- Ni2TiIn (space group Fm-3m): revTPSS magnetic moment 0.00 μB per formula unit
- tetragonal PtIr2Ni (space group I-4m2): DFT-r2SCAN net moment per formula unit 1.0 μB
- monoclinic AlMgCuTe3 (space group P21): r2SCAN+rVV10 net moment 0.00 μB/formula unit
- Cs2Rb2BeP2 (space group R-3m): r2SCAN+rVV10 total magnetic moment 0.00 μB per formula unit
- orthorhombic CrCuSrAs2 (space group F222): DFT-HSE06 (remark: another spin order may be lower) net magnetic moment 3.00 μB per formula unit
- hexagonal Tc2Y (space group P63/mmc): DFT-r2SCAN magnetic moment 0.00 μB per formula unit
- tetragonal Ni2SrBa3P2O12 (space group P-4m2): DFT-HSE06 (remark: another spin order may be lower) total magnetic moment per formula unit 6.0 Bohr magnetons
- hexagonal TaInSe2 (space group P-6m2): DFT-r2SCAN magnetic moment 0.00 μB/formula unit
- rhombohedral MnCaF6 (space group R-3): rSCAN magnetic moment per formula unit 3.00 μB
- tetragonal PbW11V (space group I4/mmm): DFT-r2SCAN net magnetic moment 0.00 μB per formula unit
- rhombohedral Fe6ZrGe4 (space group R-3m): DFT-r2SCAN total magnetic moment 0.00 μB per formula unit
- RbHoS2 (space group R-3m): DFT-HSE06 (remark: not the ground state) total spin moment 4.0 μB per formula unit
- orthorhombic ScHICl (space group Cmc21): HSE06+D3 magnetic moment 0.00 μB/formula unit
- tetragonal Ga4CuCo5 (space group P4/mmm): DFT-r2SCAN (remark: doubtful; other calculations of this phase find no net moment) magnetic moment per formula unit 1.59 μB
- Li7Co3Mn2O12 (space group C2/m): r2SCAN+U total magnetic moment per formula unit 6.0 μB
- monoclinic HgLiNaGe (space group P21/m): r2SCAN+rVV10 total magnetic moment per formula unit 0.00 Bohr magnetons
- orthorhombic ZnCuV2 (space group Pmma): DFT-r2SCAN magnetic moment 0.00 μB per formula unit
- monoclinic CoB2O4 (space group C2/c): r2SCANh (remark: the magnetic order is undecided) net moment per formula unit 3.00 μB
- orthorhombic CdHg2Cs2Te4 (space group Ibam): r2SCAN+rVV10 net moment per formula unit 0.00 μB
- cubic Fe4NbZr (space group F-43m): DFT-r2SCAN total magnetization 7.59 μB per formula unit
- monoclinic PaCr2Li3Te6 (space group C2/m): r2SCAN+rVV10 total spin moment 8.00 μB per formula unit
- tetragonal Ga4Mn2Sc (space group I4/mmm): MS-B86bl (remark: other calculations of this phase find no net moment) magnetic moment per formula unit 4.83 μB
- wurtzite CdSe (space group P63mc): r2SCAN+rVV10 total magnetic moment 0.00 μB/formula unit
- GaNbO4 (space group C2/m): r2SCAN+D4 total spin moment 0.00 μB per formula unit